First-principles data

compound, space group, method, result
NaSmNi4Si2, P-6m2, DFT (PBEsol), volume of the conventional unit cell 133.2 Å³; number of atoms in the cell 8
YAgO2, P63/mmc, DFT (r2SCAN), unit cell volume 131.9 Å³; number of atoms in the cell 8
Ba2Cu2Cd2Te5, C2/m, r2SCAN+D3(BJ)-ATM, volume of the unit cell 684.0 Å³; number of atoms in the cell 22
NaFe(SeO3)2, Pnma, r2SCAN+U, unit cell volume (Z = 4) 536.8 Å³
YbLuGa4, Pmma, DFT (r2SCAN), cell volume V 233.8 Å³; number of atoms in the cell 12
Nb2TiSnS8, P-1, HSE06+D3(BJ), cell volume V (Z = 1) 232.2 Å³
eulytine (Bi4Si3O12), -, DFT (r2SCAN), unit cell volume 1096 Å³; number of formula units Z 4
TaReTe4, Pmma, rev-vdW-DF2, cell volume V 311.0 Å³; number of formula units Z 2